Formula  Space group  Theory  DOS near EF (about ±0.2 eV) [states/eV per atom]
V2Zr4C3  P31m  GGA-PBEsol  0.978
Zr2MoC2  P-6m2  GGA-PBEsol  0.377